First-principles data

Calculations on cubic CaBr$_{2}$ (calcium bromide) [Fm$\bar{3}$m, #225] with PBE+D3 yield a unit-cell volume (Z = 4) of 365.2 Å³.